First-principles data

AlSi3Y4 (space group Pmm2) was studied in r²SCAN, where its nearest neighbours (Si–Si) equals 2.52 Å, its nearest neighbours (Al–Si) equals 2.53 Å, its nearest neighbours (Y–Si) equals 2.99 Å and its nearest neighbours (Y–Al) equals 3.01 Å. Within r2SCAN+U, Mg4NiO5 (space group C2/m) is found to have a mean electron effective mass of 5.60 m_e. PaPr2Rb2Se6 (space group C2/m) was studied in r2SCAN+rVV10, where its distance to the next valence band of its spin equals 1.76 eV and its distance to the valence top of the other spin equals 1.79 eV. Mg2NiO3 (space group Immm) was studied in r2SCAN+U, where its largest spin moment within a sphere equals 1.68 μB. Within r²SCAN, CuHf2O5 (space group P2_12_12_1) is found to have a density of 8.59 g/cm³, an energy above competing phases of 130 meV/atom and a cohesive energy of 6.77 eV/atom. Al4As4GaP (space group Imm2) was studied in r2SCAN+D3(BJ)-ATM+SOC, where its formation energy equals -0.59 eV/atom. Within r²SCAN, substitutional Al on Ge or Si sites at the Si0.5Ge0.5/Si(001) interface (1.69 x 10^14 cm^-2) (remark: the alloy is an ordered stand-in) is found to have an energy relative to the main interface site (in place of Si, in the second atomic layer of Si0.5Ge0.5) of 0.00 eV, an energy relative to the main interface site (in place of Ge, in the interior of Si0.5Ge0.5) of 0.00 eV and an energy relative to the main interface site (in place of Si, in the interior of Si0.5Ge0.5) of -0.06 eV. Within r2SCAN+rVV10, Cs2LiHfSb2 (space group Ibam) is found to have an energy above hull of 1 meV/atom, a cohesive energy of 3.22 eV/atom, a density of 5.37 g/cm³ and a formation energy with spin-orbit coupling of -0.646 eV/atom.